{"compound": "MgMoO4", "space_group": "F-43m", "method": "HSE06", "volume of the unit cell [Å³]": 617.5, "number of atoms in the cell": 24}